First-principles data

[rigid-ion Morse (force field)] MgZn₅O₆ (space group Cm): volume of the unit cell (Z = 2) = 280.8 Å³
[PET-MAD-S 1.6 (machine-learned potential)] ordered AlAs₀.₈Sb₀.₂ (space group I-4): unit cell volume (20 atoms) = 482.9 Å³
[DFT (PBEsol)] TaCo₃ (space group I4/mmm): volume of the conventional unit cell = 93.99 Å³, number of atoms in the cell = 8
[r2SCAN+rVV10] SbI3Br2Cl6 (space group P-1): conventional cell volume (12 atoms) = 392.8 Å³
[PET-OMat-S (machine-learned potential)] InTe₃ (space group R3m): volume of the conventional unit cell (hexagonal axes) = 379.9 Å³, number of formula units Z = 3
[MACE-MPA-0 (machine-learned potential)] Sr₄CrFeO₆ (space group C2/m) (remark: not the ground state): unit cell volume (Z = 2) = 375.2 Å³
[r2SCAN meta-GGA] Co4Ni4Rh (space group I4/mmm): unit cell volume (18 atoms) = 199.1 Å³
[DFT (PBEsol)] Ag₂Cu₂TiS₄ (space group I-42m): unit cell volume (Z = 2) = 341.9 Å³